First-principles data

compound & space group & theory & result \\
\hline
K2RuONCl5 & Pnma & r2SCAN meta-GGA & elastic tensor component C$_{11}$ 19.6 GPa; elastic tensor component C$_{12}$ 10.9 GPa; elastic tensor component C$_{13}$ 11.0 GPa; elastic tensor component C$_{22}$ 38.1 GPa; elastic tensor component C$_{23}$ 12.5 GPa; elastic tensor component C$_{33}$ 19.8 GPa \\
Dy1 Pd2 Si2 & I4/mmm & r2SCAN meta-GGA & elastic tensor component C$_{11}$ 215 GPa; elastic tensor component C$_{12}$ 77.4 GPa; elastic tensor component C$_{13}$ 123 GPa; elastic tensor component C$_{33}$ 233 GPa; elastic tensor component C$_{44}$ 71.4 GPa; elastic tensor component C$_{66}$ 47.4 GPa \\
Mg$_{8}$NiZn$_{2}$ & C2/m, No. 12 & r2SCAN meta-GGA & elastic tensor component C$_{44}$ 40.3 GPa; elastic tensor component C$_{55}$ 20.2 GPa; elastic tensor component C$_{66}$ 26.7 GPa; elastic tensor component C$_{15}$ -7.1 GPa; elastic tensor component C$_{25}$ -0.6 GPa; elastic tensor component C$_{35}$ 9.9 GPa \\
CoFe$_{3}$(PO$_{4}$)$_{4}$ & Pm, No. 6 & r2SCAN+U & elastic tensor component C$_{11}$ 133 GPa; elastic tensor component C$_{12}$ 6.6 GPa; elastic tensor component C$_{13}$ 51.1 GPa; elastic tensor component C$_{22}$ 137 GPa; elastic tensor component C$_{23}$ 4.1 GPa; elastic tensor component C$_{33}$ 164 GPa \\
CrNb$_{2}$S$_{6}$ & C2/m, No. 12 & r2SCAN+rVV10 & elastic tensor component C$_{11}$ 44.6 GPa; elastic tensor component C$_{12}$ 19.2 GPa; elastic tensor component C$_{13}$ 40.7 GPa; elastic tensor component C$_{22}$ 157 GPa; elastic tensor component C$_{23}$ 21.0 GPa; elastic tensor component C$_{33}$ 65.7 GPa \\
Ag$_{3}$SnSe$_{2}$S$_{2}$ & C2, No. 5 & r2SCAN+rVV10 & elastic tensor component C$_{11}$ 76.2 GPa; elastic tensor component C$_{12}$ 56.5 GPa; elastic tensor component C$_{13}$ 49.4 GPa; elastic tensor component C$_{22}$ 62.7 GPa; elastic tensor component C$_{23}$ 53.8 GPa; elastic tensor component C$_{33}$ 68.6 GPa \\
CrFe$_{3}$Al$_{2}$ & Cmmm, No. 65 & r2SCAN meta-GGA & elastic tensor component C$_{44}$ 112 GPa; elastic tensor component C$_{55}$ 112 GPa; elastic tensor component C$_{66}$ 47.9 GPa \\
Y$_{2}$Rh$_{2}$In & Immm, No. 71 & r2SCAN meta-GGA & elastic tensor component C$_{11}$ 170 GPa; elastic tensor component C$_{12}$ 96.2 GPa; elastic tensor component C$_{13}$ 87.1 GPa; elastic tensor component C$_{22}$ 193 GPa; elastic tensor component C$_{23}$ 54.3 GPa; elastic tensor component C$_{33}$ 153 GPa \\
Mg8Pd2In & C2/m & r2SCAN meta-GGA & elastic tensor component C$_{46}$ 6.6 GPa \\
Sc5PdIn4 & P4/mmm & r2SCAN meta-GGA & elastic tensor component C$_{11}$ 104 GPa; elastic tensor component C$_{12}$ 61.0 GPa; elastic tensor component C$_{13}$ 66.1 GPa; elastic tensor component C$_{33}$ 99.6 GPa; elastic tensor component C$_{44}$ 57.1 GPa; elastic tensor component C$_{66}$ 48.5 GPa \\
MgGa$_{6}$Al$_{5}$ & C2/m, No. 12 & r2SCAN meta-GGA & elastic tensor component C$_{46}$ 3.7 GPa \\
AgCoSe$_{4}$ & P2/m, No. 10 & r2SCAN meta-GGA & elastic tensor component C$_{11}$ 79.0 GPa; elastic tensor component C$_{12}$ 31.3 GPa; elastic tensor component C$_{13}$ 16.1 GPa; elastic tensor component C$_{22}$ 135 GPa; elastic tensor component C$_{23}$ 35.6 GPa; elastic tensor component C$_{33}$ 87.5 GPa \\
V$_{3}$ZnN & Cmcm, No. 63 & r2SCAN meta-GGA & elastic tensor component C$_{11}$ 277 GPa; elastic tensor component C$_{12}$ 111 GPa; elastic tensor component C$_{13}$ 109 GPa; elastic tensor component C$_{22}$ 310 GPa; elastic tensor component C$_{23}$ 90.4 GPa; elastic tensor component C$_{33}$ 306 GPa \\
La4P3 & I-43d & r2SCAN+rVV10 & elastic tensor component C$_{11}$ 137 GPa; elastic tensor component C$_{12}$ 40.9 GPa; elastic tensor component C$_{44}$ 31.4 GPa \\
ZrTi$_{2}$Ni$_{4}$As$_{4}$ & Pm, No. 6 & r2SCAN meta-GGA & elastic tensor component C$_{11}$ 215 GPa; elastic tensor component C$_{12}$ 102 GPa; elastic tensor component C$_{13}$ 104 GPa; elastic tensor component C$_{22}$ 235 GPa; elastic tensor component C$_{23}$ 113 GPa; elastic tensor component C$_{33}$ 264 GPa \\
Ba$_{3}$GaAlSn$_{2}$ & Imm2, No. 44 & r2SCAN meta-GGA & elastic tensor component C$_{11}$ 78.2 GPa; elastic tensor component C$_{12}$ 15.3 GPa; elastic tensor component C$_{13}$ 17.1 GPa; elastic tensor component C$_{22}$ 60.9 GPa; elastic tensor component C$_{23}$ 19.1 GPa; elastic tensor component C$_{33}$ 61.9 GPa \\